Computed values

hexagonal Na₃As(101̄1) on top of trigonal CaZn₂As₂(101̄1) by r2SCAN+rVV10 with HSE06 band edges => valence offset (film less substrate) -0.557 eV, conduction offset (film less substrate) -1.05 eV
cubic BAs(110) on top of cubic MgS(100) by r2SCAN+rVV10 with HSE06 band edges => valence offset (film less substrate) 1.38 eV, conduction offset (film less substrate) -0.70 eV
Pa-3 MgSe2(100) on Pm-3m KMgF3(100) by r2SCAN+rVV10 with HSE06 band edges => valence offset (film less substrate) 4.54 eV, conduction offset (film less substrate) -2.59 eV
F-43m GaP(110) on Pnma Sb2S3(100) by r2SCAN+rVV10 with HSE06 band edges => valence offset (film less substrate) 0.72 eV, conduction offset (film less substrate) 1.15 eV
Fm-3m K2PdCl6(100) on I4/mmm Ba3In2O6(001) by r2SCAN+rVV10 with HSE06 band edges => valence offset (film less substrate) -1.18 eV, conduction offset (film less substrate) -1.16 eV
tetragonal HgCdTe₂(001) [zincblende (100)] on top of L-Mg₂NF(001) by r2SCAN+rVV10 with HSE06 band edges => valence offset (film less substrate) 0.710 eV, conduction offset (film less substrate) -2.53 eV
monoclinic LuTaO₄(010) on top of trigonal SrZn₂As₂(0001) by r2SCAN+rVV10 with HSE06 band edges => valence offset (film less substrate) -4.34 eV, conduction offset (film less substrate) 0.28 eV
orthorhombic RuSb₂(110) on top of SiC(110) [F4̄3m] by r2SCAN+rVV10 with HSE06 band edges => valence offset (film less substrate) 0.76 eV, conduction offset (film less substrate) -0.94 eV